Simulation summary

| Compound | Symmetry | Functional | Mean Bader basin volume (Nb) [Å³] | Mean Bader basin volume (P) [Å³] |
|---|---|---|---|---|
| Nb4P3 | #63 | DFT-r2SCAN | 14.0 | 18.7 |